DFT results

Within DFT (r2SCAN), tetragonal YSc$_{2}$ZrSb$_{2}$ (space group I4mm, No. 107) is found to have an unscreened plasma energy of the conduction electrons of 2.56 eV, a smallest principal Drude plasma energy ħω_p of 1.67 eV, an energy of the lowest plasmon mode of 15.43 eV, a solar absorptance of an opaque sample of 54 %, a visible transmittance T$_{vis}$ at a film thickness of 10 nm of 37 % and a hyperbolic bandwidth of 0.00 eV.
Within DFT (r2SCAN), monoclinic Zr$_{3}$Co$_{2}$Si$_{7}$ (space group P2/m, No. 10) is found to have an unscreened plasma energy of the conduction electrons of 2.99 eV, a smallest principal Drude plasma energy ħω_p of 2.07 eV, an energy of the lowest plasmon mode of 18.86 eV, a plasmonic FOM (−Re ε/Im ε) at 633 nm of 0.06, a solar absorptance of an opaque sample of 40 % and a visible transmittance T$_{vis}$ at a film thickness of 10 nm of 20 %.